phonons alone in r2SCAN, at 300 K run on Zr2TiC3 in P-3m1 finished: electron λ_mfp (300 K, r2SCAN, any SOC correction applied) = 18.5 nm, ρph(300 K) from r2SCAN with any SOC correction = 17.45 μΩ-cm
the Boltzmann equation for a metal (on r2SCAN's electron-phonon coupling, with PBEsol's spin-orbit correction) run on NaIrP in P4/nmm finished: electron λ_mfp (300 K, r2SCAN, any SOC correction applied) = 1.8 nm, ρph(300 K) from r2SCAN with any SOC correction = 102.26 μΩ-cm, r2SCAN square-wire resistivity ρ (w = 8 nm, T = 300 K, any SOC correction included) = 93.4 μΩ-cm, Drude relaxation time at 300 K = 3.81 fs, resistivity anisotropy ρ_max/ρ_min (r2SCAN, with any spin-orbit correction) = 2.63, ρph(300 K) along the best-conducting direction (r2SCAN, SOC-corrected where applicable) = 81.11 μΩ-cm
the Boltzmann equation for a metal (on r2SCAN's electron-phonon coupling, with PBEsol's spin-orbit correction) run on W₂CoB₂ in Immm finished: electron λ_mfp (300 K, r2SCAN, any SOC correction applied) = 5.8 nm, ρph(300 K) from r2SCAN with any SOC correction = 20.59 μΩ-cm, r2SCAN square-wire resistivity ρ (w = 8 nm, T = 300 K, any SOC correction included) = 24.9 μΩ-cm, τ_Drude (300 K, r2SCAN, SOC-corrected where applicable) = 13.6 fs, electrical resistivity anisotropy ratio (max/min) = 1.76, smallest principal value of the phonon-limited resistivity tensor at 300 K = 16.05 μΩ-cm
the Boltzmann equation for a metal (on r2SCAN's electron-phonon coupling, with PBEsol's spin-orbit correction) run on Hf2ReZn in Fm-3m finished: electron λ_mfp (300 K, r2SCAN, any SOC correction applied) = 10.2 nm, electron-phonon resistivity ρe-ph at T = 300 K = 21.80 μΩ-cm, r2SCAN square-wire resistivity ρ (w = 8 nm, T = 300 K, any SOC correction included) = 55.3 μΩ-cm, τ_Drude (300 K, r2SCAN, SOC-corrected where applicable) = 20.7 fs, resistivity anisotropy ρ_max/ρ_min (r2SCAN, with any spin-orbit correction) = 1.00, ρph(300 K) along the best-conducting direction (r2SCAN, SOC-corrected where applicable) = 21.80 μΩ-cm